Task: estimate the DFT (r2SCAN) result for a neutral aluminum vacancy defect (Vac_Al) in Al3Co3Si4 (Im-3m, cubic) (Al-rich regime).
Answer: formation energy 2.31 eV

Task: estimate the hybrid DFT (HSE06) result for neutral antisite arsenic on the phosphorus sublattice (As_P) (site 3 of 3) in ordered AlP0.75As0.125Sb0.125 (Amm2, orthorhombic) (pure-element reservoirs, 32-atom supercell) (remark: doubtful: it includes the strain energy of another functional's geometry).
Answer: formation energy 0.14 eV

Task: estimate the MS-B86bl result for a neutral titanium vacancy defect (Vac_Ti) (next to 2 Ge, 3 Si and 10 Ti) in ordered Ti5Ge1.5Si1.5 (Amm2, orthorhombic) (pure-element reservoirs, 32-atom supercell) (remark: doubtful: it includes the strain energy of another functional's geometry).
Answer: formation energy 3.50 eV

Task: estimate the DFT (PBEsol) result for a neutral chlorine vacancy defect (Vac_Cl) in TlCdCsCl6 (P312, trigonal) (pure-element reservoirs, 27-atom supercell).
Answer: formation energy 1.62 eV

Task: estimate the MS-B86bl result for a neutral carbon interstitial (C_i) in Pt8LaBaB2 (P6/mmm, hexagonal) (pure-element reservoirs, 36-atom supercell) (remark: doubtful: it includes the strain energy of another functional's geometry).
Answer: formation energy 2.72 eV

Task: estimate the hybrid DFT (HSE06) result for a neutral magnesium vacancy defect (Vac_Mg) in AgPd2Mg (P4/mmm, tetragonal) (pure-element reservoirs, 32-atom supercell) (remark: doubtful: it includes the strain energy of another functional's geometry).
Answer: formation energy 3.20 eV

Task: estimate the DFT (LDA) result for a neutral Si interstitial in La2AgSi (P21/m) (32-atom cell, from the pure elements) (remark: doubtful: it includes the strain energy of another functional's geometry).
Answer: formation energy -0.57 eV

Q: What does DFT (r2SCAN) give for a neutral Cu vacancy in Sr3CuIrO6 (C2/c) (Cu-rich)?
A: The formation energy is 0.71 eV.

Task: estimate the DFT (r2SCAN) result for a neutral yttrium vacancy defect (Vac_Y) in AlAgYCa (F-43m, cubic) (pure-element reservoirs, 32-atom supercell).
Answer: formation energy 2.60 eV

Task: estimate the DFT (r2SCAN) result for a neutral Si vacancy in HP2-SiS2 (P21/c) (site 4e at 0.37 0.13 0.0, Si-rich).
Answer: formation energy 4.10 eV

Task: estimate the DFT (r2SCAN) result for a neutral zinc vacancy defect (Vac_Zn) in double perovskite RhZnLa2O6 (Zn-rich regime).
Answer: formation energy 3.60 eV

Q: What does DFT (r2SCAN) give for neutral antisite phosphorus on the aluminum sublattice (P_Al) (site 1 of 5) in ordered AlP0.75As0.25 (Amm2, orthorhombic) (pure-element reservoirs, 32-atom supercell)?
A: The formation energy is 3.47 eV.

Task: estimate the DFT (r2SCAN) result for a neutral tin vacancy defect (Vac_Sn) (site 1 of 2) in GeSi3C3Sn (P3m1, trigonal) (pure-element reservoirs, 48-atom supercell).
Answer: formation energy 3.82 eV

Q: What does WC give for a neutral In vacancy (site 1 of 5) in In2PAs (Pmm2) (32-atom cell, from the pure elements) (remark: doubtful: it includes the strain energy of another functional's geometry)?
A: The formation energy is 3.05 eV.

Task: estimate the DFT (LDA) result for a neutral platinum vacancy defect (Vac_Pt) (next to 12 Pt) in Pt7Ge (Fm-3m, cubic) (Pt-rich limit, 32-atom supercell) (remark: doubtful: it includes the strain energy of another functional's geometry).
Answer: formation energy 1.54 eV

Task: estimate the PET-OMAD-S (machine-learned potential) result for neutral antisite germanium on the silicon sublattice (Ge_Si) (site 4 of 4) in Ge7Si4C (Cm, monoclinic) (pure-element reservoirs, 36-atom supercell).
Answer: formation energy 0.00 eV

Task: estimate the DFT (r2SCAN) result for a neutral La vacancy in LaTa3O9 (P21/m) (La-rich).
Answer: formation energy 14.42 eV

Task: estimate the DFT (r2SCAN) result for a neutral oxygen vacancy defect (Vac_O) in Al4NiZnO8 (F-43m, cubic) (O-rich regime).
Answer: formation energy 6.16 eV

Q: What does r²SCAN+rVV10 give for a neutral selenium vacancy defect (Vac_Se) in epsilon-indium(II) selenide (2g site at (0, 0, 0.34), under Se-rich conditions)?
A: The formation energy is 2.64 eV.

Q: What does DFT (PBEsol) give for a neutral In-on-As antisite (next to 4 In) in In7GaP6As2 (Pm) (32-atom cell, from the pure elements) (remark: doubtful)?
A: The formation energy is 2.01 eV.

Q: What does hybrid DFT (HSE06) give for a neutral N vacancy (site 1 of 8) in In2Ga3Al3N8 (Cm) (32-atom cell, from the pure elements) (remark: doubtful: it includes the strain energy of another functional's geometry)?
A: The formation energy is 4.11 eV.

Task: estimate the DFT (r2SCAN) result for a neutral O vacancy in LaTa7O19 (P-6c2) (site 4h at 1/3 2/3 0.17, O-rich).
Answer: formation energy 4.71 eV

Q: What does DFT (r2SCAN) give for a neutral Ta vacancy (next to 2 Mo and 6 Ta) in Ta7Mo (Im-3m) (32-atom cell, Ta-rich)?
A: The formation energy is 3.21 eV.

Q: What does hybrid DFT (HSE06) give for a neutral nickel vacancy defect (Vac_Ni) in Al2NiPd3Zr2 (P3m1, trigonal) (pure-element reservoirs, 32-atom supercell) (remark: doubtful: it includes the strain energy of another functional's geometry)?
A: The formation energy is 2.15 eV.

Q: What does DFT (LDA) give for a neutral N vacancy (next to 4 Al) in GaAl2N3 (I-4m2) (54-atom cell, from the pure elements) (remark: doubtful: it includes the strain energy of another functional's geometry)?
A: The formation energy is 6.29 eV.

Task: estimate the DFT (r2SCAN) result for neutral antisite calcium on the palladium sublattice (Ca_Pd) in Pd2Ca6Ge (P31m, trigonal) (pure-element reservoirs, 27-atom supercell) (remark: doubtful: it includes the strain energy of another functional's geometry).
Answer: formation energy 3.11 eV

Q: What does PET-OMAD-S (machine-learned potential) give for a neutral molybdenum vacancy defect (Vac_Mo) (8-fold site) in Mo4Ti2Si5 (C2/c, monoclinic) (pure-element reservoirs, 44-atom supercell)?
A: The formation energy is 1.12 eV.

Task: estimate the r²SCAN+D3(BJ) result for neutral antisite gallium on the aluminum sublattice (Ga_Al) (site 5 of 6) in Al6GaP6As (R3m, rhombohedral) (pure-element reservoirs, 42-atom supercell).
Answer: formation energy 0.42 eV

Task: estimate the r²SCAN+rVV10 result for neutral antisite copper on the hafnium sublattice (Cu_Hf) in CuFeHf2 (Fm-3m, cubic) (pure-element reservoirs, 32-atom supercell) (remark: doubtful: it includes the strain energy of another functional's geometry).
Answer: formation energy 1.47 eV

Task: estimate the hybrid DFT (HSE06) result for neutral antisite platinum on the copper sublattice (Pt_Cu) (next to 2 Au, 6 Cu and 4 Pt) in Cu5AuPt2 (I4/mmm, tetragonal) (pure-element reservoirs, 32-atom supercell) (remark: doubtful: it includes the strain energy of another functional's geometry).
Answer: formation energy 0.49 eV

Q: What does DFT (LDA) give for a neutral Ru interstitial in Nb8RuAl3C4 (Imm2) (32-atom cell, from the pure elements) (remark: doubtful: it includes the strain energy of another functional's geometry)?
A: The formation energy is -0.13 eV.

Q: What does DFT (r2SCAN) give for a neutral nitrogen vacancy defect (Vac_N) in ordered Ga0.75Al0.25N (P-43m, cubic) (N-rich regime)?
A: The formation energy is 4.65 eV.